According to WC, LaAu2Ge2 in I4/mmm has a conventional cell volume of 206.1 Å³, a number of atoms in the cell of 10 and a volume per atom of 20.61 Å³.
At the PBEsol level, cubic NbWMo₂ intermetallic in No. 225 shows a conventional cell volume of 253.6 Å³ and a number of formula units Z of 4.
According to PET-OMat-S (machine-learned potential), BaAg2Bi2 in P21/m has a conventional cell volume (10 atoms) of 301.8 Å³.
According to r2SCAN+rVV10, tetragonal RuPtNi₂Al₄ intermetallic in No. 99 has a conventional cell volume (Z = 1) of 101.8 Å³ and a volume per atom of 12.73 Å³.
According to HSE06, monoclinic rubidium hexatitanate (Rb₂Ti₆O₁₃) in No. 12 has a conventional cell volume (42 atoms) of 543.1 Å³ and a volume per atom of 12.93 Å³.
At the PET-MAD-S 1.6 (machine-learned potential) level, orthorhombic rubidium germanium trichloride (RbGeCl₃) in No. 63 shows a conventional cell volume of 555.2 Å³ and a number of formula units Z of 4.
At the PBEsol level, PbZn4Te3Se2 in C2/m shows a conventional cell volume of 454.8 Å³, a number of formula units Z of 2 and a volume per atom of 22.74 Å³.
According to rVV10, trigonal aluminum boride (Al₂B) in No. 164 has a conventional cell volume of 43.04 Å³ and a number of formula units Z of 1.
According to MACE-MPA-0 (machine-learned potential), rhombohedral CdCsO₆P₃ in No. 146 has a conventional cell volume (hexagonal axes, 33 atoms) of 612.1 Å³.
At the PBEsol level, Mg2Hg2S3Te in R3m shows a conventional cell volume (hexagonal axes) of 634.7 Å³ and a number of atoms in the cell of 24.
According to r2SCAN, rhombohedral AlAsSZn in No. 160 has a conventional cell volume (hexagonal axes, Z = 3) of 255.4 Å³.
According to r2SCAN+rVV10, Y2Sc2ZrP3 in C2/m has a conventional cell volume of 692.2 Å³, a number of formula units Z of 4 and a volume per atom of 21.63 Å³.
At the MACE-MPA-0 (machine-learned potential) level, rhombohedral germanium(II) telluride shows a conventional cell volume (hexagonal axes) of 171.5 Å³ and a number of atoms in the cell of 6.
At the HSE06 level, cubic barium strontium hafnium oxide (BaSrHf₂O₆) in No. 225 shows a conventional cell volume of 570.9 Å³ and a number of atoms in the cell of 40.
At the PBEsol level, PdCuNiSn in F-43m shows a conventional cell volume of 226.7 Å³ and a number of formula units Z of 4.
According to PET-OMat-S (machine-learned potential), cubic scandium arsenide (Sc₃As₄) in No. 220 has a conventional cell volume (28 atoms) of 548.0 Å³ and a volume per atom of 19.57 Å³.
According to PBEsol, orthorhombic As₄BaCo₂Rh₂Sr in No. 21 has a conventional cell volume of 382.4 Å³, a number of atoms in the cell of 20 and a volume per atom of 19.12 Å³.
At the PET-MAD-S 1.6 (machine-learned potential) level, tetragonal cesium rubidium telluride (CsRbTe) in No. 129 shows a conventional cell volume of 333.2 Å³ and a number of formula units Z of 2.
According to r2SCAN, tetragonal TiWCu intermetallic in No. 129 has a conventional cell volume of 87.48 Å³ and a number of formula units Z of 2.
At the PBEsol level, tetragonal Mo₅Ir₄Ni intermetallic in No. 123 shows a conventional cell volume (10 atoms) of 142.1 Å³.
According to PBEsol, SrAlGa5 in P4mm has a conventional cell volume (7 atoms) of 146.7 Å³.
At the PET-MAD-S 1.6 (machine-learned potential) level, monoclinic rhodium tin sulfide (RhSnS) in No. 14 shows a conventional cell volume (12 atoms) of 225.7 Å³.
According to PBEsol, rhombohedral zirconium chromium nitride (Zr₄CrN₅) in No. 166 has a conventional cell volume (hexagonal axes) of 332.6 Å³, a number of formula units Z of 3 and a volume per atom of 11.09 Å³.
According to r2SCAN+rVV10, monoclinic potassium sodium indium chloride (K₂NaIn₃Cl₆) in No. 12 has a conventional cell volume (24 atoms) of 692.4 Å³ and a volume per atom of 28.85 Å³.